First-principles data

[r2SCAN+U] O5PRbV (P2_12_12_1, no. 19), at 300 K: ρc_v = 1.83 MJ/(m³ K)
[r²SCAN] BaC2N4Zn (Pbca, no. 61), at 300 K: ρc_v = 1.86 MJ/(m³ K)
[r²SCAN] AlB2BiO6 (C2, no. 5), at 300 K: ρc_v = 1.90 MJ/(m³ K)